* Cs2AgAlCl6 (Fm-3m, #225): PBE volume of the unit cell 1112 Å³, number of atoms in the cell 40, volume per atom 27.80 Å³